Computed values

compound  symmetry  method  remark  result
Ca2AuP  R3m, no. 160  N12  -  cell volume V (hexagonal axes) 312.1 Å³; number of atoms in the cell 12
GaAl2As2Bi  I-4m2, no. 119  r2SCAN meta-GGA  -  unit-cell volume 307.8 Å³; number of formula units Z 2; volume per atom 25.65 Å³
Bi2MoO6  Aea2  PET-OMat-S (machine-learned potential)  -  volume of the unit cell 525.2 Å³; number of atoms in the cell 36
SrCu2Al  C2/m, no. 12  MACE-MPA-0 (machine-learned potential)  -  volume of the unit cell 174.4 Å³; number of atoms in the cell 8
Cs3CoF6  Fm-3m, no. 225  SevenNet-0 (machine-learned potential)  not the ground state  conventional cell volume (Z = 4) 842.9 Å³
Hg4SeS3  P-43m, no. 215  GGA-PBEsol  -  cell volume V (8 atoms) 210.9 Å³
ZrSOI2  P-1, no. 2  rev-vdW-DF2  -  conventional cell volume 279.5 Å³; number of atoms in the cell 10; volume per atom 27.95 Å³
TiOs2Ge  Fm-3m  r2SCAN meta-GGA  -  unit cell volume (16 atoms) 225.2 Å³
In3AlO6  R3, no. 146  SevenNet-l3i5 (machine-learned potential)  -  unit cell volume (hexagonal axes, 30 atoms) 358.6 Å³
HfZr3Re8  P3m1  r2SCAN meta-GGA  -  volume of the unit cell 207.2 Å³; number of formula units Z 1
Hf2ZrCN2  P-3m1, no. 164  GGA-PBE  -  volume of the conventional unit cell 72.77 Å³; number of formula units Z 1; volume per atom 12.13 Å³
Mg2Sc6O  Fm-3m  GGA-PBEsol  -  conventional cell volume 728.6 Å³; number of atoms in the cell 36
Mg3NbIr4  I4/mmm, no. 139  r2SCAN meta-GGA  -  volume of the conventional unit cell 482.3 Å³; number of atoms in the cell 32; volume per atom 15.07 Å³
Ba2Zn2Al3  C2/m, no. 12  r2SCAN meta-GGA  -  conventional cell volume (Z = 2) 390.9 Å³
BaCaF2Br2  P4mm, no. 99  PET-MAD-S 1.6 (machine-learned potential)  -  volume of the conventional unit cell 134.9 Å³; number of formula units Z 1
Mg3TaIr4  P4/mmm, no. 123  BEEF-vdW  -  conventional cell volume 123.9 Å³; number of atoms in the cell 8
PbVO3  P4mm  r2SCAN meta-GGA  -  volume of the conventional unit cell 68.35 Å³; number of atoms in the cell 5
Mg2CdCaSe4  Cm  SevenNet-l3i5 (machine-learned potential)  -  volume of the conventional unit cell (Z = 2) 475.9 Å³
LiSc2Au3  P4/mmm  r2SCAN meta-GGA  -  unit cell volume (6 atoms) 107.6 Å³; volume per atom 17.93 Å³
Mn4Co8Sn3Si  R-3m, no. 166  SevenNet-l3i5 (machine-learned potential)  -  cell volume (hexagonal axes) 616.7 Å³; number of atoms in the cell 48
BaTeBr  Immm  r2SCAN meta-GGA  -  unit cell volume 480.7 Å³; number of atoms in the cell 12
Sr2ScBiO6  Fm-3m, no. 225  HSE06 hybrid DFT  -  volume of the conventional unit cell 558.6 Å³; number of formula units Z 4
TlSbO2  C2/c  r2SCAN meta-GGA  -  unit cell volume 340.3 Å³; number of formula units Z 4
LaTaO2S2  R-3m, no. 166  SevenNet-0 (machine-learned potential)  -  unit cell volume (hexagonal axes, Z = 3) 300.2 Å³
K5Ba3O3  P4/nmm, no. 129  r2SCAN meta-GGA  -  unit cell volume 1040 Å³; number of formula units Z 2
Nb2MoGeSi5  Cm, no. 8  PET-OMat-S (machine-learned potential)  -  cell volume 264.8 Å³; number of formula units Z 2
GaInO3  Cm, no. 8  DFT-LDA  -  unit-cell volume (20 atoms) 235.3 Å³
KLaSTe  R3m, no. 160  LAK  -  volume of the unit cell (hexagonal axes) 415.0 Å³; number of atoms in the cell 12
HfZrO4  Pc, no. 7  GGA-PBEsol  -  unit-cell volume (12 atoms) 133.4 Å³; volume per atom 11.11 Å³
Rb2MnCl5  Cmc21, no. 36  r2SCAN+U+rVV10  -  unit cell volume (Z = 4) 953.6 Å³
LiTiPtAl  P4/nmm, no. 129  PET-OMAD-S (machine-learned potential)  -  volume of the conventional unit cell (8 atoms) 118.1 Å³
Tl2Ag2TeS  Pmn21, no. 31  r2SCAN+rVV10  -  conventional cell volume 298.3 Å³; number of atoms in the cell 12